Simulation summary

Calculations on Ba3Pt2Sb4 (C2/m) with r2SCAN+rVV10 yield a Ba 5d partial density of states at the Fermi level per eV per Ba atom of 0.30, a Pt 5d partial density of states at the Fermi level per eV per Pt atom of 0.27, a Sb 5s partial density of states at the Fermi level per eV per Sb atom of 0.018 and a Sb 5p partial density of states at the Fermi level per eV per Sb atom of 0.36.
Calculations on Mn2 Pt1 Ta1 (P4/mmm) with DFT (r2SCAN) yield a Ta 5d partial density of states at the Fermi level per eV per Ta atom of 0.38, a Mn 3d partial density of states at the Fermi level per eV per Mn atom of 0.51 and a Pt 5d partial density of states at the Fermi level per eV per Pt atom of 0.14.
With DFT (r2SCAN), we obtain for Hf1 Rh1 Ru1 Zr1 (F-43m) a Hf 5d partial density of states at the Fermi level per eV per Hf atom of 0.58, a Zr 4d partial density of states at the Fermi level per eV per Zr atom of 0.68, a Ru 4d partial density of states at the Fermi level per eV per Ru atom of 0.57 and a Rh 4d partial density of states at the Fermi level per eV per Rh atom of 0.92.
Calculations on Pd6SnB2 (C2/m) with DFT (r2SCAN) yield a Pd 4d partial density of states at the Fermi level per eV per Pd atom of 0.20, a Sn 5s partial density of states at the Fermi level per eV per Sn atom of 0.10, a Sn 5p partial density of states at the Fermi level per eV per Sn atom of 0.36 and a B 2p partial density of states at the Fermi level per eV per B atom of 0.23.
With DFT (r2SCAN), we obtain for Ag1 Al4 In3 Sr2 (P-4m2) a Sr 4d partial density of states at the Fermi level per eV per Sr atom of 0.27, an Ag 4d partial density of states at the Fermi level per eV per Ag atom of 0.052, an In 5s partial density of states at the Fermi level per eV per In atom of 0.016, an In 5p partial density of states at the Fermi level per eV per In atom of 0.18 and an Al 3p partial density of states at the Fermi level per eV per Al atom of 0.22.
Calculations on Cu1 Ti1 Zn11 (C2/m) with DFT (r2SCAN) yield a Ti 3d partial density of states at the Fermi level per eV per Ti atom of 1.17, a Cu 3d partial density of states at the Fermi level per eV per Cu atom of 0.054 and a Zn 3d partial density of states at the Fermi level per eV per Zn atom of 0.006.
With DFT (r2SCAN), we obtain for Ag1 Au1 La4 N1 (Cmcm) a La 5d partial density of states at the Fermi level per eV per La atom of 1.25, a La 4f partial density of states at the Fermi level per eV per La atom of 0.090, an Ag 4d partial density of states at the Fermi level per eV per Ag atom of 0.076, an Au 5d partial density of states at the Fermi level per eV per Au atom of 0.11 and a N 2p partial density of states at the Fermi level per eV per N atom of 0.066.
Calculations on La3CoGa (C2/m) with DFT (r2SCAN) yield a La 5d partial density of states at the Fermi level per eV per La atom of 0.68, a La 4f partial density of states at the Fermi level per eV per La atom of 0.083, a Co 3d partial density of states at the Fermi level per eV per Co atom of 0.40, a Ga 4s partial density of states at the Fermi level per eV per Ga atom of 0.031 and a Ga 4p partial density of states at the Fermi level per eV per Ga atom of 0.38.
With DFT (r2SCAN), we obtain for Fe6 V7 (R-3m) a V 3d partial density of states at the Fermi level per eV per V atom of 0.96 and a Fe 3d partial density of states at the Fermi level per eV per Fe atom of 0.53.
With r2SCAN+rVV10, we obtain for Bi1 Ga1 P1 Sr2 (P21/m) a Sr 4d partial density of states at the Fermi level per eV per Sr atom of 0.35, a Ga 4s partial density of states at the Fermi level per eV per Ga atom of 0.12, a Ga 4p partial density of states at the Fermi level per eV per Ga atom of 0.49, a Bi 6s partial density of states at the Fermi level per eV per Bi atom of 0.034, a Bi 6p partial density of states at the Fermi level per eV per Bi atom of 0.35 and a P 3p partial density of states at the Fermi level per eV per P atom of 0.22.
With DFT (r2SCAN), we obtain for C1 Cr1 Mn2 (P21/m) a Cr 3d partial density of states at the Fermi level per eV per Cr atom of 0.34, a Mn 3d partial density of states at the Fermi level per eV per Mn atom of 0.36 and a C 2p partial density of states at the Fermi level per eV per C atom of 0.066.
Calculations on Co5 Fe1 Hf6 (Immm) with DFT (r2SCAN) yield a Hf 5d partial density of states at the Fermi level per eV per Hf atom of 0.41, a Fe 3d partial density of states at the Fermi level per eV per Fe atom of 0.29 and a Co 3d partial density of states at the Fermi level per eV per Co atom of 0.16.
Calculations on Ge4 Ir3 La2 Pd1 (P-4m2) with DFT (r2SCAN) yield a La 5d partial density of states at the Fermi level per eV per La atom of 0.67, a La 4f partial density of states at the Fermi level per eV per La atom of 0.075, an Ir 5d partial density of states at the Fermi level per eV per Ir atom of 0.65, a Pd 4d partial density of states at the Fermi level per eV per Pd atom of 0.50, a Ge 4s partial density of states at the Fermi level per eV per Ge atom of 0.036 and a Ge 4p partial density of states at the Fermi level per eV per Ge atom of 0.39.
With DFT (r2SCAN), we obtain for Al4 Ca2 Pd1 Pt3 (P-4m2) a Ca 3d partial density of states at the Fermi level per eV per Ca atom of 0.35, a Pd 4d partial density of states at the Fermi level per eV per Pd atom of 0.28, a Pt 5d partial density of states at the Fermi level per eV per Pt atom of 0.24 and an Al 3p partial density of states at the Fermi level per eV per Al atom of 0.46.
Calculations on As1 La1 Ni1 Rh1 Sn1 (P4/nmm) with DFT (r2SCAN) yield a La 5d partial density of states at the Fermi level per eV per La atom of 0.61, a La 4f partial density of states at the Fermi level per eV per La atom of 0.11, a Ni 3d partial density of states at the Fermi level per eV per Ni atom of 0.65, a Rh 4d partial density of states at the Fermi level per eV per Rh atom of 0.53, a Sn 5s partial density of states at the Fermi level per eV per Sn atom of 0.051 and a Sn 5p partial density of states at the Fermi level per eV per Sn atom of 0.32.
Calculations on Ga8 Ir1 Zr2 (P4/mmm) with DFT (r2SCAN) yield a Zr 4d partial density of states at the Fermi level per eV per Zr atom of 0.55, an Ir 5d partial density of states at the Fermi level per eV per Ir atom of 0.29, a Ga 4s partial density of states at the Fermi level per eV per Ga atom of 0.074 and a Ga 4p partial density of states at the Fermi level per eV per Ga atom of 0.21.
Calculations on Fe8 Nb3 Pt1 (P3m1) with DFT (r2SCAN) yield a Nb 4d partial density of states at the Fermi level per eV per Nb atom of 1.59, a Fe 3d partial density of states at the Fermi level per eV per Fe atom of 0.75 and a Pt 5d partial density of states at the Fermi level per eV per Pt atom of 0.42.
With DFT (r2SCAN), we obtain for Hf2Co2Ir (P4/mbm) a Hf 5d partial density of states at the Fermi level per eV per Hf atom of 0.73, a Co 3d partial density of states at the Fermi level per eV per Co atom of 0.56 and an Ir 5d partial density of states at the Fermi level per eV per Ir atom of 0.38.
With DFT (r2SCAN), we obtain for Ag2 Bi1 Mg3 (P4/mmm) an Ag 4d partial density of states at the Fermi level per eV per Ag atom of 0.022, a Bi 6s partial density of states at the Fermi level per eV per Bi atom of 0.022 and a Bi 6p partial density of states at the Fermi level per eV per Bi atom of 0.40.
Calculations on Ba5 Pb3 (I4/mcm) with DFT (r2SCAN) yield a Ba 5d partial density of states at the Fermi level per eV per Ba atom of 0.15, a Pb 6s partial density of states at the Fermi level per eV per Pb atom of 0.009 and a Pb 6p partial density of states at the Fermi level per eV per Pb atom of 0.21.
Calculations on Ta2WMo3 (Cmmm) with DFT (r2SCAN) yield a Ta 5d partial density of states at the Fermi level per eV per Ta atom of 0.29, a W 5d partial density of states at the Fermi level per eV per W atom of 0.24 and a Mo 4d partial density of states at the Fermi level per eV per Mo atom of 0.46.
Calculations on Ag3 Al5 Ca1 (Cmcm) with DFT (r2SCAN) yield a Ca 3d partial density of states at the Fermi level per eV per Ca atom of 0.27, an Ag 4d partial density of states at the Fermi level per eV per Ag atom of 0.043 and an Al 3p partial density of states at the Fermi level per eV per Al atom of 0.26.
With DFT (r2SCAN), we obtain for Au3 Ca8 Rh2 (Cmmm) a Ca 3d partial density of states at the Fermi level per eV per Ca atom of 0.26, a Rh 4d partial density of states at the Fermi level per eV per Rh atom of 0.18 and an Au 5d partial density of states at the Fermi level per eV per Au atom of 0.027.
Calculations on Ga1 Nb1 Ta6 (Pm-3) with DFT (r2SCAN) yield a Ta 5d partial density of states at the Fermi level per eV per Ta atom of 0.66, a Nb 4d partial density of states at the Fermi level per eV per Nb atom of 0.62, a Ga 4s partial density of states at the Fermi level per eV per Ga atom of 0.015 and a Ga 4p partial density of states at the Fermi level per eV per Ga atom of 0.096.
With DFT (r2SCAN), we obtain for SrPtGe2Si (I4mm) a Sr 4d partial density of states at the Fermi level per eV per Sr atom of 0.18, a Pt 5d partial density of states at the Fermi level per eV per Pt atom of 0.22, a Ge 4s partial density of states at the Fermi level per eV per Ge atom of 0.048, a Ge 4p partial density of states at the Fermi level per eV per Ge atom of 0.31 and a Si 3p partial density of states at the Fermi level per eV per Si atom of 0.30.
With DFT (r2SCAN), we obtain for B6 Os1 Tb2 (Pbam) a Tb 5d partial density of states at the Fermi level per eV per Tb atom of 0.15, an Os 5d partial density of states at the Fermi level per eV per Os atom of 0.10 and a B 2p partial density of states at the Fermi level per eV per B atom of 0.030.
Calculations on Co1 Ni2 Pt6 (P-1) with DFT (r2SCAN) yield a Co 3d partial density of states at the Fermi level per eV per Co atom of 0.89, a Ni 3d partial density of states at the Fermi level per eV per Ni atom of 1.19 and a Pt 5d partial density of states at the Fermi level per eV per Pt atom of 0.73.
With DFT (r2SCAN), we obtain for Ge2 Rh1 Sr2 (C2/m) a Sr 4d partial density of states at the Fermi level per eV per Sr atom of 0.32, a Rh 4d partial density of states at the Fermi level per eV per Rh atom of 0.44, a Ge 4s partial density of states at the Fermi level per eV per Ge atom of 0.020 and a Ge 4p partial density of states at the Fermi level per eV per Ge atom of 0.37.
With DFT (r2SCAN), we obtain for Ag1 Cu1 Zn1 (Imm2) a Cu 3d partial density of states at the Fermi level per eV per Cu atom of 0.075, an Ag 4d partial density of states at the Fermi level per eV per Ag atom of 0.040 and a Zn 3d partial density of states at the Fermi level per eV per Zn atom of 0.006.
With r2SCAN+rVV10, we obtain for Au1 Sr1 Te3 V1 (P21/m) a Sr 4d partial density of states at the Fermi level per eV per Sr atom of 0.11, an Au 5d partial density of states at the Fermi level per eV per Au atom of 0.16, a V 3d partial density of states at the Fermi level per eV per V atom of 1.87, a Te 5s partial density of states at the Fermi level per eV per Te atom of 0.006 and a Te 5p partial density of states at the Fermi level per eV per Te atom of 0.40.
With DFT (r2SCAN), we obtain for C3 Mn2 V4 Zn3 (C2/c) a V 3d partial density of states at the Fermi level per eV per V atom of 0.98, a Mn 3d partial density of states at the Fermi level per eV per Mn atom of 0.67, a Zn 3d partial density of states at the Fermi level per eV per Zn atom of 0.018 and a C 2p partial density of states at the Fermi level per eV per C atom of 0.057.
Calculations on Al5 Ir6 Ti1 (Immm) with DFT (r2SCAN) yield a Ti 3d partial density of states at the Fermi level per eV per Ti atom of 0.26, an Ir 5d partial density of states at the Fermi level per eV per Ir atom of 0.32 and an Al 3p partial density of states at the Fermi level per eV per Al atom of 0.076.